Within PET-OMat-S (machine-learned potential), CdZrN2 (I41/amd) is found to have a volume of the unit cell of 210.5 Å³ and a number of formula units Z of 4.
InCuSn (#216) was studied in WC, where its volume of the unit cell equals 252.7 Å³ and its number of atoms in the cell equals 12.
Within MACE-MPA-0 (machine-learned potential), MnFe4Co2Pd (#139) is found to have a volume of the unit cell (Z = 2) of 196.5 Å³.
Ta8Mo (#139) was studied in r²SCAN, where its volume of the unit cell (18 atoms) equals 319.1 Å³.